DFT results

According to r²SCAN, Hf6P2N (C2/m) has a principal component of the electric field gradient at the phosphorus site of -2.69 ×10²¹ V/m², a η of the EFG at P of 0.60, a principal component of the electric field gradient at the nitrogen site of 1.39 ×10²¹ V/m², a η of the EFG at N of 0.83, an absolute value of eQV_zz/h at the nitrogen nucleus of 0.687 MHz and a highest NQR transition frequency for N of 0.658 MHz.
At the r2SCAN+rVV10 level, Zn(HSeO₃)₂·2H₂O (P2₁/c) shows a me* along c of 1.1 m_e, a conduction-band effective mass along b of 4.2 m_e and an electron effective mass m* parallel to the reciprocal axis a* of 4.4 m_e.